According to r²SCAN+rVV10 shifted to the HSE06 gap, C₁₄H₁₈CuN₄O₁₄ (P1̄, #2) has an E_onset (direct absorption, α = 1/μm) of 5.44 eV, a calculated excess of the optical onset over the energy gap of 1.06 eV, an E_onset (direct absorption, α = 10/μm) of 6.53 eV, a 589 nm absorption coefficient due to k-conserving transitions of 0.00 per μm and a photovoltaic efficiency limit of a 0.5 μm film from direct optical transitions of 0.0 %.